DFT results

DFT-r2SCAN run on ZrAgIn (space group P-6m2) finished: mean atoms-in-molecules (AIM) charge on Zr = 1.24 e, mean atoms-in-molecules (AIM) charge on Ag = -0.81 e, mean atoms-in-molecules (AIM) charge on In = -0.44 e